Computed values

Formula & Space group & System & Method & Remark & Result \\
\hline
Mg₂Ge₃O₈ & C2/m, #12 & interstitial Ge, growth conditions giving the lowest defect formation energy & r2SCAN with HSE06 band edges & - & ΔH_f (E_F = E_VBM + E_g/2) 3.27 eV \\
Cu₅Au₂Zn₅ & C2/m, #12 & - & r²SCAN & - & enthalpy of formation -0.13 eV atom⁻¹ \\
Rb2CuTe2 & C2/m & - & r2SCAN+rVV10 & - & ε_2^inter(0.5 eV) 10; ε_2^inter(0.75 eV) 13; ε_2^inter(1 eV) 7.5; ε_2^inter(1.25 eV) 6.1; ε_2^inter(1.5 eV) 0.97; ε_2^inter(2 eV) 0.20 \\
Na₆Fe₃(PO₄)₄ & I-43d, #220 & - & r2SCAN+U & without LO-TO splitting & highest phonon wavenumber at q = 0 (without LO–TO splitting) 1124 cm^-1 \\